Computed values

* InNiSn (space group F-43m, cubic): DFT-PBEsol average volume per atom 19 A^3/atom